crystal & space group & method & result \\
\hline
holmium platinum germanide (HoPtGe) & Pnma & PBEsol with the coupling to phonons & linear specific heat coefficient 4.33 mJ/(mol K²) \\
GaPO4(01−12) with a Pt(001) overlayer & - & r2SCAN+rVV10 & film–substrate separation 1.78 Å \\